## C2 O1 Ti3 (C2/m, #12)
DFT-LDA results
remark: doubtful: it includes the strain energy of another functional's geometry
E$_{form}$: -1.78 eV atom⁻¹

## Ag1 Fr2 Nb1 S4 (Fddd, #70)
r2SCAN+rVV10 results
principal component of the electric field gradient at the francium site: 4.35 ×10²¹ V/m²
Fr quadrupolar asymmetry parameter η$_{Q}$: 0.53
principal component of the electric field gradient at the silver site: -4.98 ×10²¹ V/m²
Ag quadrupolar asymmetry parameter η$_{Q}$: 0.18
principal component of the electric field gradient at the niobium site: -1.05 ×10²¹ V/m²
Nb quadrupolar asymmetry parameter η$_{Q}$: 0.13

## ZrMo2O8 (C2/m), interstitial O
r2SCAN+rVV10 with HSE06 band edges results
zero-phonon line for electron capture in charge state +1: 2.85 eV
lattice reorganization energy λ (e⁻ capture, initial q = +1): 1.50 eV
average phonon energy for electron capture in charge state +1: 65 meV
Huang–Rhys factor (lower bound) for electron capture in the +1 charge state: 22.9
PL band maximum ħω_max for radiative capture of a CBM electron in charge state +1: 1.35 eV

## glassy Ta–Bi–O (19.1 at.% Ta, 13.3 at.% Bi and 67.6 at.% O)
r2SCAN+rVV10 results
remark: a learned potential made the glass
Cahill-Pohl minimum thermal conductivity at 300 K: 0.61 W m-1 K-1
Cahill minimum lattice thermal conductivity κ$_{min}$ at high temperature: 0.63 W m-1 K-1
longitudinal sound velocity: 3.32 km/s
transverse speed of sound: 1.78 km/s

## Ge1 Os4 P3 Sr2 (Amm2, #38)
GGA-PBEsol results
E$_{form}$: -0.57 eV atom⁻¹

## Ba4 H1 I1 N2 (R$\bar{3}$m, #166), [0001] axis strained uniaxially by +0.75%
HSE results
calculated E$_{gap}$: 2.02 eV

## Ag1 F6 Mg1 Tl1 (P4$_{2}$nm, #102)
r²SCAN results
electron DOS effective mass: 0.59 m0
effective density of states in the conduction band at 300 K: 1.1e+19 cm^-3
E$_{CB2}$ − E$_{CB1}$: 1.03 eV
hole effective mass: 4.6 m0
hole density-of-states effective mass: 18 m0
N$_{v}$ at 300 K: 1.9e+21 cm^-3

## Ga1 In1 S1 Se1 (P3m1, #156)
r2SCAN+rVV10 results
ΔE$_{hull}$: 78 meV atom⁻¹
atomisation energy per atom: 3.50 eV atom⁻¹
calculated density: 4.84 g/cm³

## Ga2 In2 P1 Sb3 (P3m1, #156), neutral In on the Sb site (site 3 of 3), supercell size: 32 atoms
r²SCAN results
mean radial displacement of the defect's first coordination shell (positive outward): -0.024 Å
maximum host-atom displacement Δr$_{max}$: 0.080 Å

## Hf2 O6 Rb1 Y1 (P2/m, #10)
r2SCAN0 results
calculated min. direct gap: 6.22 eV
calculated density: 5.75 g/cm³
E$_{hull}$ (compound itself excluded from the hull): 85 meV atom⁻¹

## Cd2MnSbO6 (C2/m)
r2SCAN+U results
hole effective mass along [010]: 5.1 m0
hole effective mass at 5° from the a axis: 7.4 m0

## HfTiF6 (R-3m)
r2SCAN+U results
absolute value of the nuclear quadrupole coupling constant of titanium: 32.5 MHz
highest-frequency Ti NQR line: 6.96 MHz
principal component of the electric field gradient at the fluorine site: 6.24 ×10²¹ V/m²
F quadrupolar asymmetry parameter η$_{Q}$: 0.12

## Eu3ScPt4 (P4/mmm)
SevenNet-0 (machine-learned potential) results
c$_{44}$: 19.90 GPa
Poisson's ratio from the Hill-averaged bulk and shear moduli: 0.406
speed of sound (longitudinal, polycrystalline): 2.913 km/s
polycrystalline shear wave velocity: 1.158 km/s
Debye temperature Θ$_{D}$ from the average sound velocity: 139.1 K

## O12 Pb4 Ti1 Zr3 (I4mm, #107)
GW (G0W0@r2SCAN) results
quasiparticle renormalization factor Z at the VBM: 0.77
QP renormalization factor Z$_{CBM}$: 0.83
calculated electronic band gap E$_{g}$ with SOC included: 3.52 eV

## Ga2 In1 Pd1 (Cmcm, #63)
r²SCAN results
C$_{11}$: 110 GPa
C$_{12}$: 78.8 GPa
C$_{13}$: 77.6 GPa
C$_{22}$: 198 GPa
C$_{23}$: 42.2 GPa
C$_{33}$: 133 GPa

## Au1 O1 Te1 Y1 (P4/nmm, #129)
r²SCAN results
r2SCAN band gap before spin-orbit correction: 1.00 eV

## As4 Rh4 Se1 Te3 (R3, #146)
PET-OMAD-S (machine-learned potential) results
atomic volume: 19.0 A^3/atom

## glassy InGaZnO$_{4}$, Ga vacancy
HSE results
remark: this method missed its lab check; a learned potential made the glass; only 2 of 6 sites gave a value
standard deviation over sites of the vertical charge transition level above the VBM, charge -3 to -2: 0.01 eV

## Al2 Co1 La8 (C2/m, #12)
r²SCAN results
remark: metallic, and in good metals electrons carry most of the heat
B/G: 2.17
longitudinal acoustic velocity: 3.24 km/s
v$_{t}$: 1.73 km/s
average elastic wave velocity v$_{m}$: 1.93 km/s
Debye temperature θ$_{D}$: 185 K
minimum phonon thermal conductivity: 0.39 W m-1 K-1

## Cr2 Ge1 Pt9 (P4/mmm, #123)
r2SCAN + spin-orbit coupling results
m$_{L}$(Cr) with spins along the c direction: 0.121 μ_B
orbital moment of Cr for a-axis magnetisation: 0.133 μ_B

## L12 ZnPt$_{3}$, lattice fixed to that of MnPt$_{3}$
r²SCAN results
D(E) averaged from about 0.2 eV below to about 0.2 eV above E$_{F}$: 0.851 states/eV per atom
average band velocity magnitude at E$_{F}$: 4.575 10⁵ m/s

## SnS on SnSe2
r2SCAN+rVV10 with HSE06 band edges results
remark: unreliable, as it has next to no gap; this method failed a lab check: barrier for holes
ΔE$_{v}$ (SnSe$_{2}$ relative to SnS): -0.840 eV

## Ge1 Hg2 P4 Si1 (I$\bar{4}$, #82), (101) slab
r²SCAN results
remark: may be polar
specific surface energy: 0.71 J m-2

## Au1 Bi1 Sb2 (C2/m, #12)
r2SCAN+rVV10 results
principal component of the electric field gradient at the bismuth site: -12.6 ×10²¹ V/m²
absolute value of the nuclear quadrupole coupling constant of bismuth: 129 MHz
highest-frequency Bi NQR line: 21.4 MHz
principal component of the electric field gradient at the antimony site: -6.89 ×10²¹ V/m²
Sb quadrupolar asymmetry parameter η$_{Q}$: 0.15